DFT results

According to r2SCAN, GaIr6Fe (space group P4/mmm) has a ρλ figure of merit along the worst transport axis of 9.71 ×10⁻¹⁶ Ω m² and a transport spin polarization P_t of 6 %.